Within optB86b-vdW, BiCl₃ (P6₃/m, #176) is found to have a volume of the conventional unit cell of 200.7 Å³ and a number of atoms in the cell of 8.
Within PET-OMat-S (machine-learned potential), Be4Sn4P6BiSb (P1) is found to have a unit cell volume (Z = 1) of 356.1 Å³ and a volume per atom of 22.25 Å³.
HfTaNb2Ni4Si8 (I4mm) was studied in MACE-MPA-0 (machine-learned potential), where its volume of the conventional unit cell (Z = 2) equals 454.7 Å³.
PbSnO₄ (P2₁2₁2, #18) was studied in HSE06, where its unit cell volume equals 151.6 Å³ and its number of formula units Z equals 2.
Within LDA, SrCaTi2O6 (P4/mmm) is found to have a unit cell volume of 112.9 Å³ and a number of formula units Z of 1.
Within r2SCANh, RbAu3Se2 (P-3m1) is found to have a unit cell volume of 180.5 Å³ and a number of formula units Z of 1.
Within LDA, LiIBr₂ (R3̄m, #166) is found to have a conventional cell volume (hexagonal axes) of 342.3 Å³ and a number of atoms in the cell of 12.
ZrFePt₂ (P4/mmm, #123) was studied in r²SCAN, where its cell volume (4 atoms) equals 62.68 Å³.